Computed values

r²SCAN run on ScCo2Pt (I4/mmm) finished: maximum atomic magnetic moment μ_max = 1.82 μB, saturation magnetic polarisation Js = 0.69 T, spin polarization ratio at the Fermi energy (absolute value) = 53 %, magnetic energy difference ΔE = E_other − EFM (lowest-energy other order) = 32 meV per magnetic atom
r²SCAN run on Li2CaSiO4 (lithium calcium silicate) (I-42m), at 300 K finished: heat-carrier mean free path (median) = 21 nm, median phonon group velocity (heat-carrying modes) = 4.4 km/s, median phonon scattering time for heat-carrying modes = 4.0 ps
r²SCAN run on inverse perovskite strontium lithium hydride finished: m*_DOS (electrons) = 0.87 m0, Nc at 300 K = 2e+19 cm^-3, energy of the next conduction band above the lowest one = 2.84 eV, hole effective mass mh* = 0.38 m0, density-of-states mass md* for holes = 0.81 m0, effective density of states in the valence band at 300 K = 1.8e+19 cm^-3
DD-RSH-CAM run on SrNiF6 (R-3) finished: calculated bandgap = 8.19 eV
r²SCAN run on Au5In6 (C2/m) finished: calculated bandgap = 0.00 eV
r2SCAN+rVV10 run on NiAu2Sb6 (P-31m) finished: G-modulus = 36.7 GPa, elastic modulus = 96.1 GPa, Poisson ratio = 0.31, D_calc = 8.94 g/cm^3, bulk modulus of elasticity = 83.3 GPa, universal anisotropy index (5G_V/GR + KV/KR − 6) = 0.62
HSE run on tetragonal perovskite PTO, Pb interstitial (remark: further charges may be stable) finished: E(+3/+4) - E_VBM = 1.12 eV, E_CBM - E(+3/+4) = 2.00 eV, E(+2/+3) - E_VBM = 1.37 eV, E_CBM - E(+2/+3) = 1.76 eV
r2SCAN+rVV10 run on bilayer with WSTe on top of HfSe2 (remark: unreliable, as it has next to no gap) finished: interlayer adhesion energy = 16.37 meV Å⁻², interlayer distance d = 3.681 Å, interface dipole energy = -0.467 eV